{"compound": "TaPtAl", "space_group": "I4mm", "method": "r2SCAN meta-GGA", "principal EFG component Vzz at the Ta site [×10²¹ V/m²]": 13.5, "Ta-site field-gradient asymmetry parameter": 0.00, "size of the Ta NMR quadrupolar coupling CQ [MHz]": 1037, "highest nuclear quadrupole resonance frequency of tantalum [MHz]": 222, "principal EFG component Vzz at the Al site [×10²¹ V/m²]": -0.99, "Al-site field-gradient asymmetry parameter": 0.00}
{"compound": "NaPbCrCl6", "space_group": "P-31c, #163", "method": "r2SCAN+U+rVV10", "principal EFG component Vzz at the Cr site [×10²¹ V/m²]": 0.025, "Cr-site field-gradient asymmetry parameter": 0.00, "size of the Cr NMR quadrupolar coupling CQ [MHz]": 0.091, "highest nuclear quadrupole resonance frequency of chromium [MHz]": 0.045, "principal EFG component Vzz at the Cl site [×10²¹ V/m²]": 10.4, "Cl-site field-gradient asymmetry parameter": 0.94}
{"compound": "SrNi3Zn6", "space_group": "R3m, #160", "method": "r2SCAN meta-GGA", "principal EFG component Vzz at the Sr site [×10²¹ V/m²]": 7.92, "Sr-site field-gradient asymmetry parameter": 0.00, "size of the Sr NMR quadrupolar coupling CQ [MHz]": 58.4, "highest nuclear quadrupole resonance frequency of strontium [MHz]": 9.74}
{"compound": "K3Cu2F7", "space_group": "I4/mmm, #139", "method": "r2SCAN+U", "principal EFG component Vzz at the Cu site [×10²¹ V/m²]": 30.1, "Cu-site field-gradient asymmetry parameter": 0.00, "size of the Cu NMR quadrupolar coupling CQ [MHz]": 160, "highest nuclear quadrupole resonance frequency of copper [MHz]": 80.0}
{"compound": "SrFe2Si2", "space_group": "Fddd, #70", "method": "r2SCAN meta-GGA", "principal EFG component Vzz at the Sr site [×10²¹ V/m²]": 5.40, "Sr-site field-gradient asymmetry parameter": 0.08, "size of the Sr NMR quadrupolar coupling CQ [MHz]": 39.8, "highest nuclear quadrupole resonance frequency of strontium [MHz]": 6.64, "principal EFG component Vzz at the Fe site [×10²¹ V/m²]": 6.45, "Fe-site field-gradient asymmetry parameter": 0.35}
{"compound": "MnFeAlS4", "space_group": "P4122, #91", "method": "r2SCAN meta-GGA", "principal EFG component Vzz at the Al site [×10²¹ V/m²]": -0.28, "Al-site field-gradient asymmetry parameter": 0.15, "size of the Al NMR quadrupolar coupling CQ [MHz]": 1.00, "highest nuclear quadrupole resonance frequency of aluminum [MHz]": 0.300}
{"compound": "Sc2Co2Ge", "space_group": "Immm, #71", "method": "r2SCAN meta-GGA", "principal EFG component Vzz at the Sc site [×10²¹ V/m²]": -2.46, "Sc-site field-gradient asymmetry parameter": 0.89, "size of the Sc NMR quadrupolar coupling CQ [MHz]": 13.1, "highest nuclear quadrupole resonance frequency of scandium [MHz]": 2.56, "principal EFG component Vzz at the Co site [×10²¹ V/m²]": -1.52, "Co-site field-gradient asymmetry parameter": 0.37}
{"compound": "Sc3MgAg", "space_group": "Cmcm, #63", "method": "r2SCAN meta-GGA", "principal EFG component Vzz at the Mg site [×10²¹ V/m²]": -0.54, "Mg-site field-gradient asymmetry parameter": 0.17, "size of the Mg NMR quadrupolar coupling CQ [MHz]": 2.62, "highest nuclear quadrupole resonance frequency of magnesium [MHz]": 0.781, "principal EFG component Vzz at the Ag site [×10²¹ V/m²]": 0.23, "Ag-site field-gradient asymmetry parameter": 0.84}
{"compound": "KThCl5", "space_group": "C2/c, #15", "method": "r2SCAN+rVV10", "principal EFG component Vzz at the K site [×10²¹ V/m²]": -1.15, "K-site field-gradient asymmetry parameter": 0.60, "size of the K NMR quadrupolar coupling CQ [MHz]": 1.67, "highest nuclear quadrupole resonance frequency of potassium [MHz]": 0.885, "principal EFG component Vzz at the Th site [×10²¹ V/m²]": 39.2, "Th-site field-gradient asymmetry parameter": 0.30}
{"compound": "Ba2Ni(BO3)2", "space_group": "R-3m, #166", "method": "r2SCAN+U", "principal EFG component Vzz at the Ba site [×10²¹ V/m²]": 18.7, "Ba-site field-gradient asymmetry parameter": 0.00, "size of the Ba NMR quadrupolar coupling CQ [MHz]": 106, "highest nuclear quadrupole resonance frequency of barium [MHz]": 53.2, "principal EFG component Vzz at the Ni site [×10²¹ V/m²]": 0.29, "Ni-site field-gradient asymmetry parameter": 0.13}
{"compound": "filled skutterudite EuRu4P12", "method": "r2SCAN meta-GGA", "principal EFG component Vzz at the Eu site [×10²¹ V/m²]": 0.00, "principal EFG component Vzz at the Ru site [×10²¹ V/m²]": 8.66, "Ru-site field-gradient asymmetry parameter": 0.00, "size of the Ru NMR quadrupolar coupling CQ [MHz]": 96.3, "highest nuclear quadrupole resonance frequency of ruthenium [MHz]": 28.9, "principal EFG component Vzz at the P site [×10²¹ V/m²]": -5.05}
{"compound": "LaYIrGa", "space_group": "Amm2, #38", "method": "r2SCAN meta-GGA", "principal EFG component Vzz at the Ga site [×10²¹ V/m²]": 2.42, "Ga-site field-gradient asymmetry parameter": 0.38, "size of the Ga NMR quadrupolar coupling CQ [MHz]": 10.0, "highest nuclear quadrupole resonance frequency of gallium [MHz]": 5.13}
{"compound": "CoAsO2Cl", "space_group": "P21/m, #11", "method": "r2SCAN+U", "principal EFG component Vzz at the Co site [×10²¹ V/m²]": 6.78, "Co-site field-gradient asymmetry parameter": 0.35, "size of the Co NMR quadrupolar coupling CQ [MHz]": 68.9, "highest nuclear quadrupole resonance frequency of cobalt [MHz]": 14.6, "principal EFG component Vzz at the As site [×10²¹ V/m²]": -24.4, "As-site field-gradient asymmetry parameter": 0.45}
{"compound": "TiNiRhAu", "space_group": "Pmmm, #47", "method": "r2SCAN meta-GGA", "principal EFG component Vzz at the Ti site [×10²¹ V/m²]": 0.73, "Ti-site field-gradient asymmetry parameter": 0.18, "size of the Ti NMR quadrupolar coupling CQ [MHz]": 4.36, "highest nuclear quadrupole resonance frequency of titanium [MHz]": 0.931, "principal EFG component Vzz at the Ni site [×10²¹ V/m²]": -3.07, "Ni-site field-gradient asymmetry parameter": 0.57}
{"compound": "Ti5VRu4", "space_group": "P4/mmm, #123", "method": "r2SCAN meta-GGA", "principal EFG component Vzz at the V site [×10²¹ V/m²]": 3.77, "V-site field-gradient asymmetry parameter": 0.00, "size of the V NMR quadrupolar coupling CQ [MHz]": 4.74, "highest nuclear quadrupole resonance frequency of vanadium [MHz]": 1.01}
{"compound": "KAg2SbBr8", "space_group": "P-1", "method": "r2SCAN+rVV10", "principal EFG component Vzz at the Sb site [×10²¹ V/m²]": -3.14, "Sb-site field-gradient asymmetry parameter": 0.43, "size of the Sb NMR quadrupolar coupling CQ [MHz]": 41.2, "highest nuclear quadrupole resonance frequency of antimony [MHz]": 12.0}
{"compound": "Fr2PoBr2Cl4", "space_group": "I4/mmm, #139", "method": "r2SCAN+rVV10", "principal EFG component Vzz at the Fr site [×10²¹ V/m²]": 1.99, "Fr-site field-gradient asymmetry parameter": 0.00, "principal EFG component Vzz at the Po site [×10²¹ V/m²]": -21.0, "Po-site field-gradient asymmetry parameter": 0.00, "principal EFG component Vzz at the Br site [×10²¹ V/m²]": 32.3, "Br-site field-gradient asymmetry parameter": 0.00}
{"compound": "NiTeSe2", "space_group": "R-3m", "method": "r2SCAN meta-GGA", "principal EFG component Vzz at the Se site [×10²¹ V/m²]": 11.2, "Se-site field-gradient asymmetry parameter": 0.00}
{"compound": "Mg8Au2Al", "space_group": "Imm2, #44", "method": "r2SCAN meta-GGA", "principal EFG component Vzz at the Al site [×10²¹ V/m²]": 0.66, "Al-site field-gradient asymmetry parameter": 0.81, "size of the Al NMR quadrupolar coupling CQ [MHz]": 2.35, "highest nuclear quadrupole resonance frequency of aluminum [MHz]": 0.642}
{"compound": "La2NiRh3Ga4", "space_group": "P-4m2, #115", "method": "r2SCAN meta-GGA", "principal EFG component Vzz at the La site [×10²¹ V/m²]": 2.25, "La-site field-gradient asymmetry parameter": 0.02, "size of the La NMR quadrupolar coupling CQ [MHz]": 11.2, "highest nuclear quadrupole resonance frequency of lanthanum [MHz]": 2.40, "principal EFG component Vzz at the Ni site [×10²¹ V/m²]": 0.39, "Ni-site field-gradient asymmetry parameter": 0.00}
{"compound": "La3Rh2Zn4", "space_group": "C2/m, #12", "method": "r2SCAN meta-GGA", "principal EFG component Vzz at the Rh site [×10²¹ V/m²]": -11.1, "Rh-site field-gradient asymmetry parameter": 0.74}
{"compound": "Sb2AsS2", "space_group": "C2/m, #12", "method": "r2SCAN+rVV10", "principal EFG component Vzz at the As site [×10²¹ V/m²]": -9.52, "As-site field-gradient asymmetry parameter": 0.82, "size of the As NMR quadrupolar coupling CQ [MHz]": 71.6, "highest nuclear quadrupole resonance frequency of arsenic [MHz]": 39.6}
{"compound": "YMgZn17", "space_group": "R3m, #160", "method": "r2SCAN meta-GGA", "principal EFG component Vzz at the Y site [×10²¹ V/m²]": 1.16, "Y-site field-gradient asymmetry parameter": 0.00, "principal EFG component Vzz at the Mg site [×10²¹ V/m²]": 0.66, "Mg-site field-gradient asymmetry parameter": 0.00, "size of the Mg NMR quadrupolar coupling CQ [MHz]": 3.17, "highest nuclear quadrupole resonance frequency of magnesium [MHz]": 0.950}
{"compound": "Y2Ni4ZnAs3", "space_group": "P-4m2, #115", "method": "r2SCAN meta-GGA", "principal EFG component Vzz at the Y site [×10²¹ V/m²]": -3.50, "Y-site field-gradient asymmetry parameter": 0.34, "principal EFG component Vzz at the Zn site [×10²¹ V/m²]": -4.43, "Zn-site field-gradient asymmetry parameter": 0.00, "size of the Zn NMR quadrupolar coupling CQ [MHz]": 13.1, "highest nuclear quadrupole resonance frequency of zinc [MHz]": 3.92}